| formula | space group | functional | result |
|---|---|---|---|
| trigonal GeSi2 | P3m1 | DFT-PBEsol | cell volume V 125.0 Å³; number of formula units Z 2; volume per atom 20.84 Å³ |
| tetragonal Fe2BaTe4 | I4/m | r2SCAN+rVV10 | unit cell volume (Z = 2) 431.9 Å³ |
| HfPtGe | Pnma | PET-OMAD-S (machine-learned potential) | unit-cell volume 198.3 Å³; number of formula units Z 4 |
| rhombohedral Mo2Zr2WC5 | R3m | DFT-r2SCAN | conventional cell volume (hexagonal axes) 340.6 Å³; number of atoms in the cell 30 |